## C6H12N2O2S [P-1, No. 2]
r2SCAN+rVV10 results
shear modulus G: 9.3 GPa
elastic modulus: 22.9 GPa
lateral contraction ratio ν: 0.23
ρ: 1.54 g/cc
bulk modulus (K): 13.8 GPa
universal anisotropic index: 0.51

## Sr2CoAuN [P4/mmm, No. 123]
r2SCAN meta-GGA results
largest sphere-integrated spin magnetic moment: 1.29 Bohr magnetons

## CdGaWO5 [C2/c]
r2SCAN+U shifted to the HSE06 gap results
n (E ∥ b, λ = 589 nm): 2.26
n (λ = 589 nm, E at 50° to a): 2.31
n(589 nm) at 22° from c: 2.36

## Ti3Rh5 [Cmmm, No. 65]
r2SCAN meta-GGA results
Ti 3d orbital occupancy per atom: 2.7
centroid of the occupied Ti 3d PDOS (E_F = 0): -2.73 eV
Rh 4d orbital occupancy per atom: 8.3
centroid of the occupied Rh 4d PDOS (E_F = 0): -3.08 eV

## ordered Mg0.25Cd0.5Zn0.25Te [I-4, No. 82], point defect H_i, in the growth that favours it most
r2SCAN+rVV10 with HSE06 band edges results
formation energy (charge +1, Fermi level at VBM): 0.95 eV
formation energy (charge -1, Fermi level at VBM): 3.15 eV

## Cu4Zn2Si2Se5S3 [P1]
GGA-PBEsol results
remark: doubtful
ε_s: 10.8

## C10H8AgClN2 [C2/c, No. 15], n-type carriers
r2SCAN+SOC results
remark: The undoped crystal's own electrons and holes change the coefficient by 10 μV/K or more up to 10¹⁸ per cm³ at 900 K, and the second set's often at heavier doping and lower temperature too. Those values hang on the gap, and on giving electrons and holes the same relaxation time. r2SCAN usually makes a gap too narrow. HSE06 gives these bands a gap of 2.67 eV; The electrons are so heavy that they may hop rather than move in bands, which the calculation assumes
S (600 K, doping 1e+18 cm⁻³): -786 μV/K
S (600 K, doping 1e+19 cm⁻³): -588 μV/K
S (600 K, doping 1e+20 cm⁻³): -389 μV/K
S (600 K, doping 1e+21 cm⁻³): -187 μV/K

## ZrFePH [P4/nmm, No. 129]
r2SCAN meta-GGA results
nearest-neighbour bond length d(Zr–H): 2.14 Å
nearest-neighbour bond length d(Fe–P): 2.18 Å

## VFeIrGa [F-43m], 193Ir Mössbauer spectrum
r2SCAN meta-GGA results
δ(Ir) relative to metallic Ir: 0.75 mm/s

## La3Pd2Pt [Cmmm, No. 65]
r2SCAN meta-GGA results
average Bader charge of La: 1.43 e
average Bader charge of Pd: -1.31 e
average Bader charge of Pt: -1.68 e

## film of palladium monogermanide on zinc oxide (10-10)
r2SCAN with HSE06 band edges results
remark: this method failed its lab check
electron Schottky barrier: 0.20 eV
hole Schottky barrier: 2.30 eV

## Au2AgSn [P4/mmm, No. 123]
HSE06 hybrid DFT results
density of states N(E) averaged over approximately E_F ± 0.2 eV: 0.244 states/eV per atom
⟨v_F⟩: 11.19 10⁵ m/s

## Hf2InN [R-3m, No. 166]
r2SCAN meta-GGA results
lightness in the CIE L*a*b* color space: 79
CIELAB a*: -1
colour coordinate b*: 3
C* (CIELAB color): 3

## Hf2ZnN(10-10) slab [P6_3/mmc, No. 194]
r2SCAN meta-GGA results
specific surface energy: 1.66 J/m2

## ordered GeSe0.25Te0.75 [Pm, No. 6], at 2 GPa
HSE06 hybrid DFT results
atomic volume: 25.3 Å³/atom

## Ca2Cu4GaSi3 [P4mm, No. 99]
r2SCAN meta-GGA results
shear modulus G: 50.2 GPa
elastic modulus: 128 GPa
lateral contraction ratio ν: 0.27
ρ: 4.94 g/cc
bulk modulus (K): 94.3 GPa
universal anisotropic index: 0.22

## Cs2VSe2S [C2/m, No. 12]
HSE06 hybrid DFT results
calculated direct gap E_g^dir: 2.17 eV
calculated SOC-corrected band gap: 2.05 eV

## Ta4C3S2 [R3m]
r2SCAN meta-GGA results
incompressibility: 89 GPa

## Ca5Rh2Zn5 [C2/m]
r2SCAN meta-GGA results
nearest-neighbour bond length d(Rh–Zn): 2.47 Å
shortest Zn–Zn bond length: 2.72 Å
nearest-neighbour bond length d(Ca–Zn): 2.99 Å
nearest-neighbour bond length d(Ca–Rh): 3.00 Å

## Li3Zr4F19 [P-1, No. 2]
r2SCAN meta-GGA results
formation energy per atom: -3.84 eV/atom

## Ba2CaYTe4 [P2/m, No. 10], point defect Ti_Y, 1 in 4
r2SCAN+rVV10 results
density of states N(E) averaged over approximately E_F ± 0.4 eV: 0.304 states/eV per atom
degree of spin polarisation around E_F: 13.09 %
total magnetic moment per cell: 2.245 Bohr magnetons
maximum site-projected spin moment: 2.001 Bohr magnetons

## InBiO2(10-10) slab [P6_3/mmc, No. 194], 5.8 Å film
r2SCAN+D3(BJ) results
remark: doubtful
electron work function: 3.82 eV

## β-MoSi2 [P6222]
HSE06+SOC results
Seebeck coefficient S (undoped, DOS scattering, 300 K): -132 μV/K
Seebeck coefficient S (undoped, DOS scattering, 600 K): -48 μV/K
Seebeck coefficient S (undoped, DOS scattering, 900 K): 13 μV/K

## MnAlSi2 [Pnma]
r2SCAN meta-GGA results
maximum local magnetic moment: 1.25 Bohr magnetons
magnetization: 0.00 T
unsigned degree of spin polarisation at E_F: 0.00 %
ferromagnetic stabilization energy relative to the lowest competing magnetic order: -11 meV per magnetic atom

## La2PdSe3(101) slab [Pnma, No. 62]
r2SCAN+rVV10 results
specific surface energy: 0.69 J/m2

## ordered Hg0.25Zn0.75S [Pmn2_1, No. 31], at 300 K
r2SCAN meta-GGA results
median phonon mean free path for heat conduction: 160 nm
median phonon group velocity (heat-carrying modes): 2.0 km s⁻¹
median lifetime of the phonons responsible for heat conduction: 51 ps

## Li2GeF6 [P4_2/mnm, No. 136]
r2SCAN meta-GGA results
average phonon frequency of the Li atoms: 340 cm⁻¹
average phonon frequency of the Ge atoms: 313 cm⁻¹
average phonon frequency of the F atoms: 338 cm⁻¹

## La6Ge3SeS2 [C2/m, No. 12]
r2SCAN+rVV10 results
average Bader charge of La: 1.61 e
average Bader charge of Ge: -1.80 e
average Bader charge of Se: -1.37 e
average Bader charge of S: -1.43 e

## Hf2Se3S [Pmn21]
r2SCAN+rVV10 results
energy above hull (E_hull): 6 meV atom⁻¹
atomization energy per atom: 5.70 eV/atom
ρ: 6.96 g/cc
SOC-corrected formation energy: -1.602 eV/atom

## KNaLaTaO5 [P4/nmm, No. 129]
r2SCAN meta-GGA results
calculated E_g: 4.13 eV

## CBTS [P3_121, #152], holmium on the copper site, Δμ at the growth limit of lowest defect ΔHf
r2SCAN with HSE06 band edges results
remark: further charges may be stable
formation energy (E_F = E_g/2): 2.88 eV

## ScNb2Zn6 [P6/mmm, No. 191]
GGA-PBEsol results
incompressibility: 128 GPa